We ran DFT-r2SCAN on Zr6AlS2 in Pnnm and found that its density of states at the Fermi level is 0.55 per eV per atom.
We ran r2SCAN + SOC on holes in YNbN2 in P63/mmc (remark: The undoped crystal's own electrons and holes change the coefficient by 10 μV/K or more up to 10¹⁸ per cm³ at 300 K, up to 10¹⁹ at 600 K and up to 10²⁰ at 900 K, and the second set's often at heavier doping and lower temperature too. Those values hang on the gap, and on giving electrons and holes the same relaxation time. r2SCAN usually makes a gap too narrow. HSE06 gives these bands a gap of 0.35 eV) and found that its peak relaxation-time-normalized power factor at 600 K with S at least 100 μV K⁻¹ in absolute value is 6.1 ×10¹⁰ W/(m K² s) and its peak relaxation-time-normalized power factor at 900 K with S at least 100 μV K⁻¹ in absolute value is 8.8 ×10¹⁰ W/(m K² s).
We ran DFT-r2SCAN on MgAg7In2Sn2 in I4/mmm and found that its Ag 4d electron count per atom (filled states) is 9.8, its occupied Ag 4d band center relative to the Fermi level is -5.06 eV, its In 5s electron count per atom (filled states) is 1.4, its occupied In 5s band center relative to the Fermi level is -5.40 eV, its In 5p electron count per atom (filled states) is 2.2 and its occupied In 5p band center relative to the Fermi level is -3.40 eV.
We ran r2SCAN+rVV10 on NaPrSnSe3 in Imm2 and found that its ρ is 5.26 g/cm³ and its formation energy ΔE_cp relative to the most competing phases is 33 meV per atom.